Calculated properties

monoclinic ordered Zn0.375Hg0.625Se0.5Te0.5 (space group Cm) was studied in Stillinger-Weber (force field), where its cell volume (32 atoms) equals 917.1 Å³.
Within PET-MAD-S 1.6 (machine-learned potential), rhombohedral AgMgCl3 (space group R-3) is found to have a cell volume (hexagonal axes) of 670.3 Å³ and a number of formula units Z of 6.
trigonal Co2Cu2In3Sb3 (space group P3m1) was studied in PET-OMat-S (machine-learned potential), where its cell volume equals 199.4 Å³ and its number of atoms in the cell equals 10.
Within r2SCAN meta-GGA, zeta′-SnAu5 is found to have a cell volume (hexagonal axes, 18 atoms) of 331.0 Å³.
Within HSEsol, wurtzite cadmium sulphide is found to have a cell volume of 98.48 Å³, a number of atoms in the cell of 4 and a volume per atom of 24.62 Å³.
Within PET-MAD-S 1.6 (machine-learned potential), cubic HgK2Se (space group Fm-3m) is found to have a cell volume of 498.3 Å³, a number of atoms in the cell of 16 and a volume per atom of 31.15 Å³.
Within r2SCAN+SOC, tetragonal InRuSc2 (space group P4/mmm) is found to have a cell volume of 77.45 Å³ and a number of atoms in the cell of 4.
Within r2SCAN meta-GGA, cubic AgYMg2 (space group F-43m) is found to have a cell volume of 355.9 Å³ and a number of atoms in the cell of 16.
Within MACE-MPA-0 (machine-learned potential), orthorhombic Zr2InScB4 (space group Cmmm) is found to have a cell volume of 234.9 Å³ and a number of atoms in the cell of 16.
Within r2SCAN meta-GGA, orthorhombic Ag2Sr3Ge3 (space group Cmcm) is found to have a cell volume (32 atoms) of 840.6 Å³.
Within r2SCAN+rVV10, C12H12Br12 (space group P-1) is found to have a cell volume (Z = 1) of 591.5 Å³.
Within r2SCAN meta-GGA, orthorhombic Cd2Cu2O5 (space group Pna2_1) is found to have a cell volume (Z = 4) of 439.2 Å³.
Within HISS, TiWAl (space group P63/mmc) is found to have a cell volume (Z = 2) of 91.68 Å³ and a volume per atom of 15.28 Å³.
Within r2SCAN+D4, monoclinic WTaSe4 (space group P2/m) is found to have a cell volume of 129.8 Å³ and a number of atoms in the cell of 6.
orthorhombic In4BaO7 (space group Cmcm) was studied in HSEsol, where its cell volume (48 atoms) equals 655.2 Å³.
Within r2SCAN+rVV10, rhombohedral RuSc6NaI12 (space group R3) is found to have a cell volume (hexagonal axes) of 2140 Å³ and a number of formula units Z of 3.